## Rb2PdHg2Cl8 (C2/m), neutral Hg_{Rb}, 26-atom cell, from the pure elements
r²SCAN results
defect formation energy: 4.50 eV

## Na5Hf2F13 (C2/m), Hf_{Na}, site 2a at 0 0 0
r²SCAN with HSE06 band edges results
emission width at 300 K (hole capture at charge +2): 0.81 eV